Calculated properties

SmNiP (P63/mmc)
functional: DFT-r2SCAN
Sm 5d partial density of states at the Fermi level per eV per Sm atom: 0.87
Ni 3d partial density of states at the Fermi level per eV per Ni atom: 0.38
P 3p partial density of states at the Fermi level per eV per P atom: 0.19